Compound, Space group, Functional, Valence-band separation Ev1 − Ev2 [eV]
La2OSe2, Pnma, r²SCAN+rVV10, 0.06
Fr2SnCl6, Fm-3m, r²SCAN+rVV10, 0.00
Na3TiF7, Cm, r²SCAN, 0.18
C16H18ClN3O2, P-1, r²SCAN+rVV10, 0.26
barium gold telluride (BaAu2Te2), Pnma, r²SCAN+rVV10, 0.02
rubidium silver platinum bromide (RbAgPtBr6), P312, r²SCAN+rVV10, 0.00
indium gallium chloride (In2GaCl3), P-1, r²SCAN+rVV10, 0.75
lithium germanide (Li4Ge), P213, r²SCAN, 0.00
K2ThSnTe4, P2/m, r²SCAN+rVV10, 0.68
cesium sodium indium oxide (Cs2Na3InO4), P21/c, r²SCAN, 0.00
triclinic thallium antimony disulfide, -, r²SCAN+rVV10, 0.22
InF2, C2/c, r²SCAN, 1.74
C12H12N2O2S, P-1, r²SCAN+rVV10, 0.10
Rb2Pd3Se4, Fddd, r²SCAN+rVV10, 0.00